Calculated properties

With PBEsol, we obtain for URuB<sub>4</sub> (Cmmm, no. 65) a lattice constant a of 7.268 Å, a lattice constant b of 9.337 Å and a lattice constant c of 3.479 Å.
Calculations on La<sub>5</sub>Ag<sub>2</sub>Zn (I4/mcm, no. 140) with r2SCAN yield a states at the Fermi level per eV per atom of its element (La 5d) of 1.41, a states at the Fermi level per eV per atom of its element (La 4f) of 0.14, a states at the Fermi level per eV per atom of its element (Ag 4d) of 0.088 and a states at the Fermi level per eV per atom of its element (Zn 3d) of 0.019.
Calculations on YMgPt<sub>2</sub>Ga<sub>2</sub> (P-3m1, no. 164) with r2SCAN yield a permittivity at 633 nm (ε1) of -7.1 and a permittivity at 633 nm (ε2) of 8.9.
Calculations on Y<sub>2</sub>Pd<sub>5</sub>Au<sub>5</sub> (C2/m, no. 12) with r2SCAN yield a bulk modulus of 139 GPa.
With r2SCAN+U shifted to the HSE06 gap, we obtain for BaSrCoWO<sub>6</sub> (R3m, no. 160) an onset of direct absorption at 10 per μm of 4.04 eV, a direct absorption at 589 nm of 0.00 per μm and an efficiency of an ideal solar cell 0.5 μm thick by direct absorption of 0.9 %.
Calculations on Sr2CaSn8 (C2/m) with r2SCAN yield a reflectance (450 nm) of 60 %, a reflectance (550 nm) of 58 %, a reflectance (633 nm) of 58 % and a reflectance (650 nm) of 58 %.
Calculations on the (110) surface of MgAlO(PO4) (P21/c) (ending in O over O, O and P, from the bulk band edges) with r2SCAN yield a surface ionization energy of 10.2 eV.
With r2SCAN+U, we obtain for Ca<sub>3</sub>Mn<sub>2</sub>Ge<sub>3</sub>O<sub>12</sub> (I4<sub>1</sub>/a, no. 88) (at 600 kelvin) a lattice thermal conductivity of 2.1 W/(m K), an isotopically pure lattice thermal conductivity of 2.1 W/(m K), a lattice thermal conductivity in 100 nm grains of 1.9 W/(m K), a lattice thermal diffusivity of 0.65 mm²/s, an isochoric heat capacity of 3.25 MJ/(m³ K) and a heat capacity weighted anharmonic linewidth percent of frequency of 4.5.
Calculations on non-crystalline (SrO)<sub>0.516</sub>(SiO<sub>2</sub>)<sub>0.432</sub>(Y<sub>2</sub>O<sub>3</sub>)<sub>0.053</sub> with HSE06 (remark: a learned potential made the glass) yield a calculated gap with tail states of 5.400 eV.
Calculations on TaSiO4 (P3) with r2SCAN yield a net magnetic moment of 0.0 μB per atom.
Calculations on Mo<sub>17</sub>O<sub>24</sub> (R-3, no. 148) with r2SCAN+U yield a calculated band gap of 1.7 eV.
Calculations on NaLiHgSe2 (C2/m) with r2SCAN+rVV10 shifted to the HSE06 gap yield a refractive index at long wavelengths of 2.48, an electronic permittivity of 6.17, a refractive index at 589 nm of 2.85, a birefringence at long wavelengths of 0.615, a birefringence at 589 nm of 0.929 and an onset of direct absorption at 1 per μm of 1.52 eV.
With r2SCAN+rVV10 with HSE06 band edges, we obtain for Mg(10-11) on LaCuO<sub>2</sub>(01-12) (remark: this method failed a lab check: a barrier's change between two metals on one substrate) an electron barrier of 0.905 eV and a hole barrier of 2.91 eV.
Calculations on Be on B's site in Cu2InBSe4 (I-4) with r2SCAN with HSE06 band edges yield a unpaired electrons (charge 0) of 1 and a unpaired electrons (charge -1) of 0.00.
With r2SCAN+rVV10, we obtain for CsLiCl2 (P4/nmm) a volume of 28 Å³ per atom.
Calculations on Si<sub>Sb</sub> (next to 4 Ga) in Ga<sub>5</sub>AlAs<sub>4</sub>Sb<sub>2</sub> (P3m1, no. 156) (site fraction 1/8) with HSE06 (remark: doubtful: it includes the strain energy of another functional's geometry) yield a substitution energy of 0.7 eV.
With r2SCAN+U, we obtain for CaMo<sub>3</sub>(BO<sub>3</sub>)<sub>4</sub> (C2, no. 5) an electrons per atom (filled shells, Mo 4d) of 3.9, a band centre from the valence band top (filled shells, Mo 4d) of -3.21 eV, an electrons per atom (filled shells, B 2p) of 1.0, a band centre from the valence band top (filled shells, B 2p) of -6.13 eV, an electrons per atom (filled shells, O 2p) of 5.0 and a band centre from the valence band top (filled shells, O 2p) of -4.55 eV.
Calculations on a neutral Ru vacancy in Sc3RuSi3 (Pnma) (Ru-rich) with r2SCAN yield a unrelaxed formation energy of 3.16 eV and a change of net moment of 0.0 μB.
With r2SCAN, we obtain for Sc<sub>6</sub>CSb<sub>2</sub> (Fm-3m, no. 225) a mean field temperature of 476 K, a Curie Weiss temperature of 476 K and a magnon bandwidth of 594 meV.
With HSE06, we obtain for a random alloy of Cu2ZnSi0.25Sn0.75S4 (Pmn21) a calculated band gap with spin-orbit coupling of 1.47 eV and a calculated gap bowing of 0.62 eV.
With HSE06, we obtain for UHSI (R3m, no. 160) a calculated band gap of 2.4 eV.
With r2SCAN, we obtain for W<sub>7</sub>Cr<sub>6</sub> (R-3m, no. 166) a formation energy of 0.3 eV per atom.
Calculations on HfNiGe (Pnma, no. 62) with PBEsol yield a volume of 15 Å³ per atom.
With r2SCAN, we obtain for BiCuPdS<sub>3</sub> (P2<sub>1</sub>2<sub>1</sub>2<sub>1</sub>, no. 19) an energy above hull of 0.0 meV/atom, a cohesive energy of 3.63 eV/atom, a density of 6.45 g/cm³ and a formation energy with spin-orbit coupling of -0.396 eV/atom.